PET-MAD-S 1.6 (machine-learned potential) gives Ra₂Mg₂SbPH₂ (No. 6) a volume of the conventional unit cell (8 atoms) of 206.0 Å³.
r²SCAN predicts that Na₂CuPS₄ (No. 82) has a volume of the conventional unit cell of 334.7 Å³, a number of atoms in the cell of 16 and a volume per atom of 20.92 Å³.
optB88-vdW predicts that TaRhCu₂Ni₂ (No. 44) has a unit cell volume of 151.5 Å³ and a number of formula units Z of 2.
r²SCAN predicts that La₃FeO₆ (No. 36) has a unit cell volume (Z = 4) of 634.0 Å³.
PBE gives ThUIr₂Ge₄ (No. 71) a unit-cell volume of 634.6 Å³ and a number of formula units Z of 4.
r²SCAN+rVV10 gives BiSc₄Te₃ (No. 139) a volume of the conventional unit cell (Z = 2) of 408.8 Å³.
r²SCAN+rVV10 gives Rb₂PtSe₂ (No. 71) a cell volume (10 atoms) of 287.0 Å³.
LDA predicts that ordered InSe₀.₅S₀.₅ (No. 11) has a unit cell volume (8 atoms) of 212.3 Å³ and a volume per atom of 26.54 Å³.